Simulation summary

C3HfNb2 in P4/nmm, tetragonal, spin-orbit: if heavy
functional: Eliashberg theory (on r2SCAN's linear response, with PBEsol's spin-orbit correction)
coherence length without defects in r2SCAN, with any correction for spin-orbit coupling: 34 nm
spread of the superconducting gap over the Fermi surface in r2SCAN, with any correction for spin-orbit coupling: 68 %
product of λ and the phonons' mean square energy in r2SCAN, with any correction for spin-orbit coupling: 1261 meV²